First-principles data

Within r²SCAN, Ga9Co2La in P6/mmm is found to have a mean Bader charge (La) of 1.45 e, a mean Bader charge (Co) of -0.66 e and a mean Bader charge (Ga) of -0.01 e.
Within r²SCAN, IrRhNiSc in Pmmm is found to have a mean Bader charge (Sc) of 1.59 e, a mean Bader charge (Ni) of -0.10 e, a mean Bader charge (Rh) of -0.57 e and a mean Bader charge (Ir) of -0.93 e.
Ag3Na4RbF12 in Im-3 was studied in r²SCAN, where its mean Bader charge (Rb) equals 0.91 e, its mean Bader charge (Na) equals 0.90 e, its mean Bader charge (Ag) equals 1.31 e and its mean Bader charge (F) equals -0.70 e.
Ni4TmP2 in P42/mnm was studied in r²SCAN, where its mean Bader charge (Tm) equals 1.68 e, its mean Bader charge (Ni) equals -0.01 e and its mean Bader charge (P) equals -0.82 e.
Within r²SCAN, RhAg3Cl6 in P21/c is found to have a mean Bader charge (Ag) of 0.65 e, a mean Bader charge (Rh) of 1.01 e and a mean Bader charge (Cl) of -0.49 e.
Within r²SCAN, Y2Co17H3 in R-3m is found to have a mean Bader charge (Y) of 1.73 e, a mean Bader charge (Co) of -0.13 e and a mean Bader charge (H) of -0.42 e.
Within r²SCAN, AgPd8Mg2 in C2/m is found to have a mean Bader charge (Mg) of 1.60 e, a mean Bader charge (Pd) of -0.42 e and a mean Bader charge (Ag) of 0.13 e.
lanthanum gallium oxide in I4/mcm was studied in r²SCAN, where its mean Bader charge (La) equals 2.16 e, its mean Bader charge (Ga) equals 2.01 e and its mean Bader charge (O) equals -1.39 e.
SnPu2Tl3Te6 in C2/m was studied in r²SCAN+rVV10, where its mean Bader charge (Tl) equals 0.47 e, its mean Bader charge (Pu) equals 1.58 e, its mean Bader charge (Sn) equals 0.75 e and its mean Bader charge (Te) equals -0.89 e.
VAgRb2Te4 in Fddd was studied in r²SCAN+rVV10, where its mean Bader charge (Rb) equals 0.80 e, its mean Bader charge (Ag) equals 0.06 e, its mean Bader charge (V) equals 1.16 e and its mean Bader charge (Te) equals -0.71 e.
Cu3RhSc4 in Pmmm was studied in r²SCAN, where its mean Bader charge (Sc) equals 1.52 e, its mean Bader charge (Rh) equals -1.87 e and its mean Bader charge (Cu) equals -1.40 e.
Within r²SCAN+rVV10, AgSrSb2 in Pnma is found to have a mean Bader charge (Sr) of 1.39 e, a mean Bader charge (Ag) of -0.20 e and a mean Bader charge (Sb) of -0.59 e.